First-principles data

PBEsol gives the chromium magnesium gold nitride CrMg2AuN (P4/mmm) (remark: not the ground state) a magnetic moment of 2.41 μB per formula unit. WC gives antiperovskite Co$_{3}$GaN a magnetic moment of 2.40 μB/formula unit. r²SCAN gives CsClO$_{4}$ (P4/nmm, No. 129) a total magnetic moment of 0.00 μB per formula unit. LDA (VWN) gives Heusler TiFe$_{2}$Ga a magnetic moment of 0.9 μB per formula unit. PBEsol predicts that Fe$_{3}$Sn (P6$_{3}$/mmc, No. 194) has a total spin moment per formula unit of 6.72 μB. r2SCAN+rVV10 gives the sodium calcium praseodymium fluoride NaCa2PrF8 (I4/mmm) (remark: 4f moments left out) a magnetic moment of 0.00 μB per formula unit. r2SCAN+rVV10 predicts that Rb$_{2}$Mn$_{3}$Cl$_{8}$ (P$\bar{3}$m1, No. 164) has a total magnetic moment per formula unit of 0.00 μB. r²SCAN gives La$_{7}$Cu$_{8}$RhO$_{16}$ (P$\bar{1}$, No. 2) a magnetic moment of 0.00 μB/formula unit. r²SCAN predicts that SrIF (P6$_{3}$/mmc, No. 194) has a total magnetic moment of 0.00 μB/formula unit. PBE0 predicts that CeOs4P12 (Im-3) (remark: in its own antiferromagnetic order) has a magnetic moment per formula unit of 0.00 μB. r²SCAN predicts that Zr$_{4}$BN$_{3}$ (Pm$\bar{3}$m, No. 221) has a magnetic moment per formula unit of 0.00 μB. r²SCAN gives Ga$_{15}$MoN$_{16}$ (Cm, No. 8) a total moment μ$_{tot}$ of 3.00 μB per formula unit. r2SCAN+rVV10 predicts that L12 ScPt3 (Pm-3m) has a net magnetic moment of 0.00 μB/formula unit. SCAN predicts that Fe3CoB2 (Fmm2) has a net moment per formula unit of 8.29 μB. TPSS gives FeCuN (P4/nmm, No. 129) (remark: another spin order may be lower) a magnetic moment of 2.86 μB per formula unit. r²SCAN gives K$_{2}$CuMn$_{3}$F$_{12}$ (R$\bar{3}$m, No. 166) (remark: another spin order may be lower) a total magnetic moment of 13.12 μB/formula unit.